DFT results

F6H8MoN2 (P-3m1, No. 164) by r2SCAN+U+rVV10 => volume of the unit cell (17 atoms) 142.5 Å³
AuNiPt8 (P4/m, No. 83) by HSE (remark: doubtful) => volume of the unit cell (Z = 1) 152.1 Å³
Ni4Sb2Y (P42/mnm, No. 136) by PET-OMat-S (machine-learned potential) => unit cell volume 228.8 Å³, number of atoms in the cell 14
AuGaZn (P-62m, No. 189) by PET-OMat-S (machine-learned potential) => unit cell volume 155.9 Å³, number of atoms in the cell 9
wurtzite AlN (P63mc, No. 186) by LDA => volume of the conventional unit cell 41.12 Å³, number of atoms in the cell 4
AlFe2Sr2 (C2, No. 5) by GGA-PBE => unit cell volume (20 atoms) 498.2 Å³
ordered Si0.5Sn0.5 (P-6m2, No. 187) by PET-OMat-S (machine-learned potential) => cell volume V (4 atoms) 111.7 Å³
Ca5Si2O8(SO4) (Pnma) by r²SCAN => conventional cell volume 1067 Å³, number of formula units Z 4